## V₆GaP (Pm3̄, No. 200)
r²SCAN results
magnetic moment: 1.00 μB/formula unit

## CsKCd₂F₆ (R32, No. 155)
r2SCAN+rVV10 results
magnetic moment: 0.00 μB/formula unit

## ScPdAs (F4̄3m, No. 216)
r2SCAN+rVV10 results
magnetic moment: 0.00 μB/formula unit

## MnZnF₄ (P2₁/c, No. 14)
HSE results
remark: not the ground state
magnetic moment: 5.00 μB/formula unit

## LaOsBe₁₂ (Fm3̄c, No. 226)
r2SCAN+rVV10 results
magnetic moment: 0.00 μB/formula unit

## Na₂Cu₃Ge₄O₁₂ (P1̄, No. 2)
r²SCAN results
remark: the magnetic order is undecided
magnetic moment: 1.00 μB/formula unit

## Cs₂Ni₃₃Ge₁₅ (P3̄m1, No. 164)
r2SCAN+rVV10 results
remark: the magnetic order is undecided
magnetic moment: 0.99 μB/formula unit

## CsW2O6 (R3m)
r²SCAN results
magnetic moment: 0.51 μB/formula unit

## Nd₂SeS₂ (Pnma, No. 62)
r2SCAN+rVV10 results
remark: 4f moments left out
magnetic moment: 0.00 μB/formula unit

## ZrSeCl (P1̄, No. 2)
r2SCAN+rVV10 results
magnetic moment: 0.00 μB/formula unit

## Au₂P₃ (C2/m, No. 12)
r²SCAN results
magnetic moment: 0.00 μB/formula unit

## VCr₂B₄ (Immm, No. 71)
r²SCAN results
magnetic moment: 0.00 μB/formula unit